Calculated properties

Within LDA, FeHfCa$_2$O$_6$ (Fm$\bar{3}$m) (remark: another spin order may be lower) is found to have a total magnetization per formula unit of 2.0 Bohr magnetons.

In$_3$C (P$\bar{3}$) was studied in r2SCAN, where its total magnetization per formula unit equals 0.00 Bohr magnetons.

Within r2SCAN, Sc7As3 (I4/mcm) (remark: the magnetic order is undecided) is found to have a total magnetization per formula unit of 0.00 Bohr magnetons.

Mn$_4$TaTi (F$\bar{4}$3m) was studied in WC (remark: other calculations of this phase find no net moment), where its total magnetization per formula unit equals 2.85 Bohr magnetons.

Within r2SCAN+U+rVV10, Rb3Mn2Cl7 (I4/mmm) is found to have a total magnetization per formula unit of 0.00 Bohr magnetons.

NaNdFeWO6 (P21) was studied in r2SCAN (remark: 4f moments left out; the magnetic order is undecided), where its total magnetization per formula unit equals 4.0 Bohr magnetons.

Within r2SCAN, TiTaN3 (R3c) is found to have a total magnetization per formula unit of 0.00 Bohr magnetons.

Within HSE06+D3, ZnHgS$_2$ (R3m) is found to have a total magnetization per formula unit of 0.00 Bohr magnetons.